Compound  Symmetry  Method  Result
rhombohedral ZrNi8Au3  R3m  r²SCAN  density of states at the Fermi level with spin-orbit coupling 0.73 per eV per atom
Al2TeS4  C2/m  DSH  calculated band gap 2.92 eV